According to GGA-PBEsol, KAg$_3$ZrSe$_4$ [P-43m, #215] has a static relative permittivity of 6.6.
At the r²SCAN level, Na2Ti3O7 [P21/m] shows a static relative permittivity of 25.8.